Calculations on COF2 (Cmcm) with BSE on r²SCAN yield a linear dichroism at the C 1s absorption edge of 28.10 Mb and a BSE depth of the lowest-energy C K-edge XAS peak below the CBM of 8.9 eV.